Calculated properties

Compound	Space group	Method	Result
Y6RuTe2	P-62m	r2SCAN+rVV10	cell volume 239.8 Å³; number of atoms in the cell 9
Co$_6$Zn$_2$N	Fm$\bar{3}$m	r²SCAN	cell volume (Z = 4) 385.2 Å³
RuCo$_2$Cu	Cm	SevenNet-0 (machine-learned potential)	cell volume (8 atoms) 95.52 Å³
In$_2$GaAlO$_6$	R3	SevenNet-0+D3(BJ) (machine-learned potential)	cell volume (hexagonal axes, 30 atoms) 324.9 Å³; volume per atom 10.83 Å³
BeMn$_2$N$_2$	I4/mmm	r²SCAN	cell volume (10 atoms) 137.8 Å³
Zr4CO	P2/m	r²SCAN	cell volume 100.1 Å³; number of atoms in the cell 6; volume per atom 16.68 Å³
ZrGe$_2$	P2$_1$/m	r2SCAN+SOC	cell volume 109.5 Å³; number of atoms in the cell 6; volume per atom 18.24 Å³
CsIrO$_4$	Pnma	r²SCAN	cell volume (24 atoms) 482.9 Å³; volume per atom 20.12 Å³
LaPtGe$_2$	Cmcm	r²SCAN	cell volume 338.5 Å³; number of atoms in the cell 16
LaY2H4	R-3m	r²SCAN	cell volume (hexagonal axes) 661.9 Å³; number of formula units Z 6; volume per atom 15.76 Å³
VWMo$_2$	Fm$\bar{3}$m	r²SCAN	cell volume (Z = 4) 241.4 Å³
Ca2ThSb2I2	R-3m	r2SCAN+rVV10	cell volume (hexagonal axes) 758.1 Å³; number of formula units Z 3